formula, space group, functional, remark, ratio of maximum to minimum directional lattice thermal conductivity at 300 K from the Boltzmann transport equation with HSE06, "min. principal κL (300 K, BTE, HSE06) [W/m-K]", average lattice thermal conductivity at 300 K (HSE06) [W/m-K]
CaV4O10 (calcium vanadium oxide), "Pmm2, No. 25", Boltzmann equation in the hybrid HSE06, without scattering by spins, 4.08, 1.53, 3.89
Mg6ZnVO8, P4/mmm, Boltzmann equation in the hybrid HSE06, without scattering by spins, 1.16, 20.03, 22.21
V4O5F7, "P1, No. 1", Boltzmann equation in the hybrid HSE06, without scattering by spins, 1.51, 3.47, 4.4